Computed values

Crystal, Space group, Functional, Intrinsic spin Hall conductivity calculated with r²SCAN [ħ/e S/cm], SHC for spin along the spin-current direction (r2SCAN) [ħ/e S/cm]
hexagonal PtAg, P6̄m2, "r²SCAN, intrinsic part, bands filled at 300 K", 1063, 45